Simulation summary

ZrTiCo2 (Cmcm)
functional: r²SCAN
magnetic moment per formula unit: 1.89 μB

Co2Ni2GeSi (P4mm)
functional: AM05
magnetic moment per formula unit: 0.44 μB

4H-NbSe2 (P-6m2)
functional: r2SCAN+rVV10
remark: the magnetic order is undecided
magnetic moment per formula unit: 0.9 μB

FeSCl (C2/m)
functional: HSE
remark: doubtful: a missing or small moment may come from starting with too little spin, or none; another spin order may be lower
magnetic moment per formula unit: 1.00 μB

EuC10 (Im-3)
functional: r²SCAN
magnetic moment per formula unit: 6.97 μB

CaBi2Ta2O9 (I4/mmm)
functional: r2SCAN+rVV10
magnetic moment per formula unit: 0.00 μB

La3Rh4P4 (Immm)
functional: r²SCAN
magnetic moment per formula unit: 0.00 μB

MgPt5Si (P4/mmm)
functional: r²SCAN
magnetic moment per formula unit: 0.00 μB

BiTeI (F-43m)
functional: r2SCAN+rVV10
magnetic moment per formula unit: 0.00 μB

B2O2S (P63/mcm)
functional: r²SCAN
magnetic moment per formula unit: 0.00 μB

Tl2CuScBr6 (Fm-3m)
functional: r2SCAN+rVV10
magnetic moment per formula unit: 0.00 μB

Fe2RhCo (P4/mmm)
functional: PW91
magnetic moment per formula unit: 8.63 μB